Simulation summary

GaAlP2 (space group P3m1) by PET-OMAD-S (machine-learned potential) → S_298.15 98.52 J/(mol K)